Computed values

Crystal	Symmetry	Theory	Remark	Magnetic moment per atom [μB per atom]
Ba(OH)2·H2O	Pmn21	r2SCAN+rVV10	-	0.00
SrCaMo2O6	Pmc21	r2SCAN	-	0.00
Ba₂AgBSe₄	Fddd	r2SCAN+rVV10	-	0.00
Fe₁₁Rh₂Pt₃	Pm3̄m	r2SCAN	-	2.33
Heusler MgNi₂Sb	-	r2SCAN	-	0.00
Sr₄V₃TcO₁₂	Im3̄m	r2SCAN+U	-	0.00
LiCrCl₂F₂	P4̄2₁m	r2SCAN+U	-	0.00
LiCaPtBi	F4̄3m	r2SCAN	-	0.00
Zr₂HS₃Cl₃	Cm	r2SCAN	-	0.00
UNpB₄	P6/mmm	r2SCAN	the magnetic order is undecided	0.22
hcp Tc	P63/mmc	PBE	-	0.00
KFe(CO3)2	R-3	r2SCAN	-	0.00